formula	symmetry	case	theory	S (900 K, doping 1e+18 cm⁻³) [uV/K]	S (900 K, doping 1e+19 cm⁻³) [uV/K]	S (900 K, doping 1e+20 cm⁻³) [uV/K]	S (900 K, doping 1e+21 cm⁻³) [uV/K]
hafnium germanate (HfGeO4)	I4_1/amd	free holes	r2SCAN+SOC	860	662	464	269